Simulation summary

thallium(I) molybdate [C2]; r2SCAN+U; total magnetic moment 0.00 μB per formula unit
B2 FeCo [Pm-3m]; DFT (r2SCAN); total magnetic moment 4.88 μB per formula unit